compound; symmetry; method; remark; result
Mn2PdZn; P4/mmm; WC; -; magnetic moment per formula unit 0.00 μB
Mn5Co4Ni; P4/mmm; PBE; another spin order may be lower; total spin moment per formula unit 20.67 μB
Ta2RuCo2Ni3; Amm2; rev-vdW-DF2; another spin order may be lower; net magnetic moment 1.12 μB per formula unit
Fe3Li3Se4; Cm; PBE; not the ground state; total magnetic moment per formula unit 10.7 μB
La5IrSe4; I4/mmm; r2SCAN; -; magnetic moment per formula unit 0.00 μB
Cr2CAs; P6_3/mmc; PBEsol; the magnetic order is undecided; total magnetic moment 1.01 μB per formula unit
CsNaF2; Pnma; r2SCAN+rVV10; -; net moment 0.00 μB/formula unit
Mg2YVO6; Cmcm; PBE+U; -; total moment μ_tot 0.00 μB per formula unit
ZnIrF6; P-31c; HSE06; other calculations of this phase find no net moment; total magnetic moment 1.00 μB/formula unit
CoNiPt; P2/m; r2SCAN; -; total spin moment 3.20 μB per formula unit
BiNb2O6; Pnma; r2SCAN; the magnetic order is undecided; total magnetic moment 1.00 μB/formula unit
KDyS2; P6_3/mmc; r2SCAN; 4f moments left out; net moment 0.00 μB/formula unit
D023 ZrAl3; -; r2SCAN; -; net magnetic moment 0.00 μB per formula unit
BaCoMnOS2; P21/m; HSE06; -; net magnetic moment 0.00 μB per formula unit
Lu2PtH2Se; R3m; r2SCAN+D3; -; magnetic moment per formula unit 0.00 μB
CsVI3; P6_3/mmc; PBEsol+SOC; not the ground state; total moment μ_tot 3.00 μB per formula unit
Sn4As2Te; R-3m; vdW-DF-cx; -; total moment μ_tot 0.00 μB per formula unit
ZrVI6; P-31m; mBEEF; not the ground state; total magnetic moment per formula unit 3.00 μB
CsHg2Br5; P21/m; r2SCAN+rVV10; -; net magnetic moment 0.00 μB per formula unit
Pb2(BF4)IF2; Cm; optB86b-vdW; -; magnetic moment 0.00 μB/formula unit
Sr2CaMoO6; P2_1/c; r2SCAN; -; total spin moment per formula unit 0.00 μB
MnTiO3-II; -; WC; -; magnetic moment 0.00 μB/formula unit
Na2ZnNiO4; P2/c; r2SCAN; -; total magnetic moment 0.00 μB per formula unit
CrCu2Pd; P4/mmm; r2SCAN; another spin order may be lower; magnetic moment 4.22 μB per formula unit